Computed values

crystal	space group	method	result
Ba4Hf3VO12	P4/mmm, No. 123	PBE+U	volume of the unit cell (Z = 1) 286.0 Å³
KCdBiCl6	P312, No. 149	r2SCAN+SOC	volume of the unit cell 283.7 Å³; number of atoms in the cell 9
BaAg2SnS4	I222, No. 23	PBE	volume of the unit cell 417.1 Å³; number of formula units Z 2
SbOF	Pca2_1, No. 29	r2SCAN	volume of the unit cell (12 atoms) 197.6 Å³
PdTa2O6	P-42_1m, No. 113	PBEsol	volume of the unit cell 213.8 Å³; number of formula units Z 2
MgBe2Se3	Cc, No. 9	r2SCAN+rVV10	volume of the unit cell 474.7 Å³; number of formula units Z 4; volume per atom 19.78 Å³
Cu3VO4	C2/c, No. 15	r2SCAN	volume of the unit cell (Z = 4) 366.1 Å³
ordered Ba2Si0.5Ge0.5Te2Se2	Pm, No. 6	MACE-MPA-0 (machine-learned potential)	volume of the unit cell 498.6 Å³; number of atoms in the cell 14; volume per atom 35.62 Å³
Ag3Ga5	Amm2	PBEsol	volume of the unit cell 270.7 Å³; number of formula units Z 2
HfCuAl2	P4/mmm, No. 123	PET-OMat-S (machine-learned potential)	volume of the unit cell (Z = 1) 64.52 Å³
Al2Pt	Cmc2_1, No. 36	PBEsol	volume of the unit cell (12 atoms) 187.5 Å³
CoNiBe2	P4/mmm, No. 123	PBE	volume of the unit cell 35.12 Å³; number of atoms in the cell 4; volume per atom 8.780 Å³